Calculated properties

## DyMgIn [P-62m]
r2SCAN + SOC results
remark: The undoped crystal's own electrons and holes change the coefficient by 10 μV/K or more up to 10²⁰ per cm³ at 300 K, up to 10²¹ at 600 K and up to 10²¹ at 900 K, and the second set's often at heavier doping and lower temperature too. Those values, of which some even have their sign reversed, hang on the overlap, and on giving electrons and holes the same relaxation time. r2SCAN can close a real gap. In the DFT code and without spin-orbit coupling, HSE06 gives these bands no gap
undoped Seebeck coefficient at 300 K in the density-of-states scattering model: 6 uV/K
undoped Seebeck coefficient at 600 K in the density-of-states scattering model: 10 uV/K
undoped Seebeck coefficient at 900 K in the density-of-states scattering model: 9 uV/K